First-principles data

* VO(SO4) [C2], temperature: 300: r²SCAN+U 4-phonon to total scattering rate ratio τ_4ph⁻¹/τ_tot⁻¹ for heat-carrying modes (phonon BTE, r2SCAN+U, 300 K) 14.0 %, thermal-conductivity-weighted median phonon mean free path Λ50 at room temperature (Boltzmann transport, r2SCAN with Hubbard U) 36.1 nm
* GaMoO3 [P6_3/mmc, No. 194], temperature: 300, grain: 20: r²SCAN+U 4-phonon to total scattering rate ratio τ_4ph⁻¹/τ_tot⁻¹ for heat-carrying modes (phonon BTE, r2SCAN+U, 300 K) 8.1 %, thermal-conductivity-weighted median phonon mean free path Λ50 at room temperature (Boltzmann transport, r2SCAN with Hubbard U) 220.6 nm
* LiCrO2 [Fd-3m], temperature: 300, grain: 20: r²SCAN+U 4-phonon to total scattering rate ratio τ_4ph⁻¹/τ_tot⁻¹ for heat-carrying modes (phonon BTE, r2SCAN+U, 300 K) 9.7 %, thermal-conductivity-weighted median phonon mean free path Λ50 at room temperature (Boltzmann transport, r2SCAN with Hubbard U) 57.1 nm